First-principles data

At the r2SCAN with HSE06 band edges level, a substitutional Cl impurity at the O site (ClO) in ordered Sn0.75Ge0.25O2 (space group Immm) (4h site at (0, 0.2, 0.5), under the most favorable growth conditions for the defect) (remark: further charges may be stable) shows a formation energy at the VBM for charge state 0 of 2.63 eV.
At the r2SCAN with HSE06 band edges level, C on N's site in K3P6N11 (space group P4132) (site 8c at 0.2 0.2 0.2, in equilibrium with the phases into which the crystal would decompose) shows a formation energy at the VBM for charge state +1 of 1.27 eV, a formation energy at the VBM for charge state 0 of 1.80 eV and a formation energy at the VBM for charge state -1 of 3.81 eV.
According to r2SCAN with HSE06 band edges, a substitutional N impurity at the O site (NO) in AgCuO2 (space group C2/m) (atomic chemical potentials pinned by the products of host decomposition) (remark: further charges may be stable) has a formation energy at the VBM for charge state +1 of 4.49 eV and a formation energy at the VBM for charge state -1 of 4.71 eV.
At the r2SCAN+rVV10 with HSE06 band edges level, Si on Te's site in Cu2SiTe3 (space group Cc) (site 4a at 0.38 0.08 0.13, in the growth that favours it most) (remark: further charges may be stable) shows a formation energy at the VBM for charge state 0 of 1.62 eV, a formation energy at the VBM for charge state -1 of 1.65 eV and a formation energy at the VBM for charge state -2 of 1.76 eV.